Formula	Space group	Functional	Result
Cd2Si2SbPAs2	C2	HSE06	cell volume V 393.8 Å³; number of formula units Z 2
SrGaAlS4	P4/nbm	PET-MAD-S 1.6 (machine-learned potential)	cell volume V (14 atoms) 329.6 Å³
ScWO4	Pnc2	r²SCAN+U	cell volume V 137.9 Å³; number of formula units Z 2
tungsten carbide	P63mc	PBEsol	cell volume V (Z = 2) 49.56 Å³
Ba3Pt2ZnSi3	P-62m	r2SCAN	cell volume V 234.9 Å³; number of atoms in the cell 9
tetragonal yttrium niobate	-	PBEsol	cell volume V 290.7 Å³; number of atoms in the cell 24
Cs4CrP2I2	P2/m	r²SCAN+rVV10	cell volume V (18 atoms) 746.5 Å³
CaAlNi4	F-43m	LAK	cell volume V 336.6 Å³; number of formula units Z 4
HfZrNbTe6	P3m1	optPBE-vdW	cell volume V 274.7 Å³; number of formula units Z 1
Mo7Ge	Pm-3	r²SCAN+SOC	cell volume V (Z = 1) 124.1 Å³
Nb2Ni7	C2/m	r2SCAN	cell volume V (18 atoms) 213.8 Å³
SnCd3STe3	P3m1	SevenNet-0 (machine-learned potential)	cell volume V 281.8 Å³; number of formula units Z 1
KZnInBrCl3	Pnma	r2SCAN	cell volume V 868.6 Å³; number of formula units Z 4
Al4N3P	P3m1	MACE-MPA-0 (machine-learned potential)	cell volume V 102.5 Å³; number of atoms in the cell 8; volume per atom 12.81 Å³
Li2Sr3GeTe2	P-3m1	r²SCAN+rVV10	cell volume V 235.5 Å³; number of atoms in the cell 8; volume per atom 29.44 Å³
BaRhAl4Si2	P4/mmm	HSE06	cell volume V (Z = 1) 151.0 Å³